First-principles data

Compound & Space group & System & Theory & Remark & Result \\
\hline
CrSbF$_{6}$ & R-3, no. 148 & - & MVS & - & largest local magnetic moment (spin contribution) 2.886 μB \\
Si$_{2}$GeC$_{3}$ & Cm, no. 8 & biaxially strained by +1.6% in the (100) plane & DFT-r2SCAN & - & unit cell dimension a 31.13 Å; lattice constant b 3.178 Å; cell length c 5.502 Å; ρ 4.087 g/cm^3; mean nearest-neighbour (NN) spacing 1.907 Å; minimum first-shell distance around Ge 1.956 Å \\
Bi$_{2}$FeScO$_{6}$ & P2$_{1}$, no. 4 & - & r2SCAN+U & - & ρ 7.82 g/cm^3; E$_{hull}$ (compound itself excluded from the hull) 32 meV atom⁻¹ \\
Y$_{2}$MgCo$_{2}$ & Immm, no. 71 & - & DFT-r2SCAN & - & mean-field ordering temperature 626 K \\
Ga$_{5}$PAsSb$_{3}$ & R3m, no. 160 & biaxially strained by +0.8% in the (10-10) plane & DFT-r2SCAN & - & lowest zone-center optical phonon frequency (negative if imaginary) 37.39 cm^-1 \\
V$_{5}$Ge$_{3}$B & P6$_{3}$/mcm, no. 193 & - & DFT-r2SCAN & - & first-neighbor distance r(V–B) 2.16 Å; shortest V–V distance 2.45 Å; first-neighbor distance r(V–Ge) 2.56 Å \\
La$_{6}$GeSb$_{2}$ & Amm2, no. 38 & - & r2SCAN+rVV10 & - & d ln M/d ln V 1.64; B 50.8 GPa \\
C$_{16}$H$_{16}$O$_{14}$U & P-1, no. 2 & - & r2SCAN+rVV10 shifted to the HSE06 gap & - & direct absorption onset at α = 1 μm⁻¹ 3.47 eV; calculated E$_{onset}$ − E$_{g}$ 0.56 eV; direct absorption onset at α = 10 μm⁻¹ 4.00 eV; linear absorption coefficient (direct transitions, 589 nm) 0.00 per μm; theoretical maximum power conversion efficiency of a 0.5 μm thick solar cell from direct absorption 1.8 % \\
Fe2NiZnP & P4/mmm & - & PBEsol+DMFT & not the ground state & long-time d-shell moment in the paramagnet (maximum over sites) 1.522 μB; largest instantaneous d-shell magnetic moment 2.094 μB; quasiparticle mass enhancement 1/Z 4.107 \\
tetragonal Ba$_{2}$HfS$_{4}$(001) on a cubic MgS(100) substrate & - & - & r2SCAN+rVV10 & - & separation work 0.428 J/m^2; shortest interatomic distance across the interface 2.73 Å; interface dipole -0.936 eV \\
Mn$_{2}$PdAu$_{2}$ & C2/m, no. 12 & - & DFT-r2SCAN & - & first-neighbor distance r(Mn–Pd) 2.72 Å; first-neighbor distance r(Mn–Au) 2.74 Å \\
NbPt$_{2}$Co & P4/mmm, no. 123 & - & SevenNet-0 (machine-learned potential) & - & bulk modulus B$_{0}$ 252 GPa \\
Sc$_{7}$P$_{3}$ & P6$_{3}$mc, no. 186 & - & DFT-r2SCAN & - & ⟨q$_{Bader}$⟩(Sc) 0.99 e; ⟨q$_{Bader}$⟩(P) -2.23 e \\
Pa2PuO6 & P-3m1 & - & DFT-HSE06 & - & calculated band gap 0.00 eV \\
amorphous Nb78Ta15Ti7 oxide & - & - & r2SCAN+rVV10 & a learned potential made the glass & mass density 4.71 g/cm^3 \\
Sb/amorphous HfO$_{2}$ gate stack & - & - & DFT-r2SCAN & a learned potential made the glass & metal work function after separation from the dielectric 4.382 eV; work per unit area to separate the interface without relaxation 0.334 J/m^2 \\
Nb4B3C2 & Cmcm & - & DFT-r2SCAN & - & percent change in lattice parameter a per 1% change in volume 0.34; percentage b-axis strain at 1% volumetric strain 0.34; percentage change in lattice constant c for a volume change of 1% 0.32 \\
Sr2CuPdAl6 & Amm2 & - & r2SCAN+SOC & - & calculated band gap 0.00 eV \\
RbBiF$_{4}$ & Pmmn, no. 59 & - & r2SCAN shifted to the HSE06 gap+SOC & - & refractive index along the a axis at 589 nm 1.67; refractive index n$_{b}$ at 589 nm 1.67; n (E ∥ c, λ = 589 nm) 1.65 \\
Na$_{5}$Ga$_{2}$ & R-3m, no. 166 & - & DFT-HSE06 & - & E$_{f}$ 0.00 eV per atom \\
BaTi4O9 & Pmmn & - & DFT-r2SCAN & - & r2SCAN Boltzmann-transport lattice thermal conductivity κ$_{l}$ along the best-conducting direction at room temperature 3.53 W/m·K \\
Hf2MoNi & P4/mmm & - & DFT-HSE06 & - & DOS within ~0.2 eV of E$_{F}$ 0.613 states/eV per atom; average electron speed at the Fermi level 4.633 10⁵ m/s; shear modulus (VRH average) 57.25 GPa; modulus of elasticity (Hill average) 152.9 GPa; single-crystal elastic constant C11 263.4 GPa; single-crystal elastic constant C12 117.2 GPa \\
ZrPt$_{2}$Zn$_{2}$ & P2$_{1}$/m, no. 11 & - & DFT-r2SCAN & - & calculated band gap 0.00 eV \\
a-SiO$_{2}$/(Ba,Pb)O$_{x}$/a-HfO$_{2}$ (Ba:Pb = 75:25 in the interlayer) & - & - & DFT-r2SCAN & a learned potential made the glass & Vth change -1.37 V; increase in total thickness (Δd) 3.13 Å; ΔE per cation vs. crystalline oxide -1.18 eV \\